{"formula": "Zn₃Se₂S", "sg": "Cc", "xc": "r²SCAN", "unit-cell volume (Z = 4) [Å³]": 519.1}
{"formula": "sodium yttrium mercury oxide NaYHg₄O₄", "sg": "C2/m", "xc": "r²SCAN", "unit cell volume (20 atoms) [Å³]": 353.2, "volume per atom [Å³]": 17.66}
{"formula": "CrPt₉Au₂ intermetallic", "sg": "P4/mmm", "xc": "MACE-MPA-0 (machine-learned potential)", "cell volume V (Z = 1) [Å³]": 188.8, "volume per atom [Å³]": 15.73}
{"formula": "KAg₂SbS₄", "sg": "I4̄2m", "xc": "r²SCAN", "cell volume (16 atoms) [Å³]": 406.2}
{"formula": "ordered Hf₀.₅Ti₀.₅O₂", "sg": "P2₁/m", "xc": "PBEsol", "unit cell volume [Å³]": 220.4, "number of atoms in the cell": 12, "volume per atom [Å³]": 18.36}
{"formula": "NaLiTaNbO₆", "sg": "R3", "xc": "PBEsol", "volume of the conventional unit cell (hexagonal axes) [Å³]": 339.4, "number of atoms in the cell": 30}
{"formula": "Ti₂Cr₂FeBi₂ intermetallic", "sg": "I4/m", "xc": "PBE", "unit cell volume (Z = 4) [Å³]": 513.0}
{"formula": "NiSn₄ intermetallic", "sg": "Ccce", "xc": "PET-OMat-S (machine-learned potential)", "volume of the conventional unit cell (Z = 4) [Å³]": 467.2, "volume per atom [Å³]": 23.36}